First-principles data

Compound, Symmetry, Functional, Spin magnetisation [T]
Pd7Pt4Cu, P-3m1, r2SCAN with spin–orbit coupling, 0.18
Cu2FeCrO4, P-3m1, r2SCAN with spin–orbit coupling, 0.26
NiPd2Pt, P4mm, r2SCAN with spin–orbit coupling, 0.41
Co2Pd2Pt, Immm, r2SCAN with spin–orbit coupling, 0.88